DFT results

Q: What does r2SCAN give for orthorhombic BaGeNi (space group Pnma)?
A: The electrical resistivity along the a axis at 300 K is 220 micro-ohm cm, the ρb(300 K) is 78 micro-ohm cm and the electrical resistivity along the c axis at 300 K is 160 micro-ohm cm.

Task: estimate the r2SCAN result for tetragonal CuGeTa4 (space group I422).
Answer: electrical resistivity along the a axis at 300 K 59 micro-ohm cm and electrical resistivity along the c axis at 300 K 27 micro-ohm cm

Q: What does PBEsol with spin–orbit coupling give for tetragonal AsInPt5 (space group P4/mmm)?
A: The electrical resistivity along the a axis at 300 K is 20 micro-ohm cm and the electrical resistivity along the c axis at 300 K is 12 micro-ohm cm.